Computed values

At the DFT-r2SCAN level, Au4SnSb (#1) shows an energy above hull of 49 meV/atom, a cohesive energy of 3.26 eV/atom, a states at Fermi level of 0.35 per eV per atom, an unenhanced Sommerfeld coefficient of 4.98 mJ/(mol K²), a density of 12.75 g/cm³ and a formation energy with spin-orbit coupling of -0.007 eV/atom.